{"compound": "Zr₃CN₂", "space_group": "I4/mmm", "method": "PET-OMat-S (machine-learned potential)", "unit-cell volume [Å³]": 149.4, "number of formula units Z": 2}
{"compound": "Y₂Co₂CIn₂", "space_group": "C2/m", "method": "PBEsol", "unit-cell volume [Å³]": 253.4, "number of atoms in the cell": 14, "volume per atom [Å³]": 18.10}
{"compound": "C15 MgZn2", "space_group": "Fd-3m", "method": "PBE", "unit-cell volume [Å³]": 389.1, "number of formula units Z": 8}
{"compound": "Pb₂Cd₂SbPAs₂", "space_group": "P1", "method": "PBEsol", "unit-cell volume [Å³]": 482.2, "number of formula units Z": 2, "volume per atom [Å³]": 30.14}
{"compound": "tetragonal scheelite NbLuO₄", "method": "HSE06", "unit-cell volume [Å³]": 287.7, "number of atoms in the cell": 24}
{"compound": "ZnCd₂SSe₂", "space_group": "Cmc2₁", "method": "HSE06", "unit-cell volume [Å³]": 616.0, "number of formula units Z": 4}
{"compound": "AlFe₃", "space_group": "Fm-3m", "method": "PBE", "unit-cell volume [Å³]": 192.6, "number of formula units Z": 4}
{"compound": "AlIr", "space_group": "P3m1", "method": "rSCAN", "unit-cell volume (6 atoms) [Å³]": 86.08, "volume per atom [Å³]": 14.35}
{"compound": "ScYO₃", "space_group": "R3c", "method": "SevenNet-0 (machine-learned potential)", "unit-cell volume (hexagonal axes) [Å³]": 397.8, "number of formula units Z": 6}
{"compound": "Sb₄Te₄SeS₃", "space_group": "P1", "method": "PBEsol", "unit-cell volume [Å³]": 339.7, "number of formula units Z": 1}
{"compound": "AlBN₂", "space_group": "P-4m2", "method": "PBEsol", "unit-cell volume [Å³]": 32.27, "number of atoms in the cell": 4}
{"compound": "V3MoN4", "space_group": "P-6m2", "method": "HSE06", "unit-cell volume [Å³]": 69.46, "number of formula units Z": 1}
{"compound": "WGaIn₇Se₇", "space_group": "P3m1", "method": "rev-vdW-DF2", "unit-cell volume (16 atoms) [Å³]": 441.7}
{"compound": "CsW2O6", "space_group": "Fd-3m", "method": "PET-OMAD-S (machine-learned potential)", "unit-cell volume [Å³]": 1108, "number of formula units Z": 8}
{"compound": "Ni₃Hf₅", "space_group": "P4/mmm", "method": "vdW-DF3-opt2", "unit-cell volume (8 atoms) [Å³]": 136.3}
{"compound": "GaPdNb₆", "space_group": "R-3", "method": "PBEsol", "unit-cell volume (hexagonal axes) [Å³]": 403.0, "number of atoms in the cell": 24}